compound  case  theory  remark  only stable charge [e]
Si  B_Si  DFT-HSE06  shallow levels aren't counted  -1